{"compound": "intermetallic Mg₃Ni₆Ga₂", "space_group": "No. 229", "method": "r²SCAN", "field gradient Vzz (Mg) [×10²¹ V/m²]": 0.78, "field gradient's asymmetry (Mg)": 0.00, "quadrupole coupling size (Mg) [MHz]": 3.75, "highest NQR line (Mg) [MHz]": 1.12, "field gradient Vzz (Ni) [×10²¹ V/m²]": -2.56, "field gradient's asymmetry (Ni)": 0.85}
{"compound": "YCo2SiC", "space_group": "Cmcm", "method": "r²SCAN", "field gradient Vzz (Y) [×10²¹ V/m²]": -3.19, "field gradient's asymmetry (Y)": 0.66, "field gradient Vzz (Co) [×10²¹ V/m²]": 4.54, "field gradient's asymmetry (Co)": 0.26, "quadrupole coupling size (Co) [MHz]": 46.1, "highest NQR line (Co) [MHz]": 9.82}
{"compound": "Y₂ZnSnGe (yttrium zinc tin germanide)", "space_group": "No. 59", "method": "r²SCAN", "field gradient Vzz (Y) [×10²¹ V/m²]": -2.52, "field gradient's asymmetry (Y)": 0.59, "field gradient Vzz (Zn) [×10²¹ V/m²]": 8.41, "field gradient's asymmetry (Zn)": 0.01, "quadrupole coupling size (Zn) [MHz]": 24.8, "highest NQR line (Zn) [MHz]": 7.45}
{"compound": "ZrTi2CuN", "space_group": "P4/mmm", "method": "r²SCAN", "field gradient Vzz (N) [×10²¹ V/m²]": 0.59, "field gradient's asymmetry (N)": 0.00, "quadrupole coupling size (N) [MHz]": 0.291, "highest NQR line (N) [MHz]": 0.218}
{"compound": "CaGe₇N₁₀", "space_group": "No. 7", "method": "r²SCAN", "field gradient Vzz (Ca) [×10²¹ V/m²]": -4.30, "field gradient's asymmetry (Ca)": 0.28, "quadrupole coupling size (Ca) [MHz]": 4.24, "highest NQR line (Ca) [MHz]": 0.902}
{"compound": "intermetallic LaYSc₂", "space_group": "No. 65", "method": "r²SCAN", "field gradient Vzz (Sc) [×10²¹ V/m²]": 2.16, "field gradient's asymmetry (Sc)": 0.04, "quadrupole coupling size (Sc) [MHz]": 11.5, "highest NQR line (Sc) [MHz]": 2.46}
{"compound": "CaPd₂AsP", "space_group": "No. 107", "method": "r²SCAN", "field gradient Vzz (Ca) [×10²¹ V/m²]": -0.49, "field gradient's asymmetry (Ca)": 0.00, "quadrupole coupling size (Ca) [MHz]": 0.481, "highest NQR line (Ca) [MHz]": 0.103, "field gradient Vzz (As) [×10²¹ V/m²]": 12.7, "field gradient's asymmetry (As)": 0.00}
{"compound": "AgGaP2O7", "space_group": "P21/c", "method": "r²SCAN", "field gradient Vzz (Ag) [×10²¹ V/m²]": 6.53, "field gradient's asymmetry (Ag)": 0.78, "field gradient Vzz (Ga) [×10²¹ V/m²]": -2.30, "field gradient's asymmetry (Ga)": 0.76, "quadrupole coupling size (Ga) [MHz]": 9.50, "highest NQR line (Ga) [MHz]": 5.19}